Task: estimate the r2SCAN+rVV10 result for MgHgZn₂S₃Se (Cm).
Answer: CBM effective mass 0.16 m0

Q: What does HSE06 give for ZnN₆ (C2) (remark: doubtful)?
A: The CBM effective mass is 1.54 m0.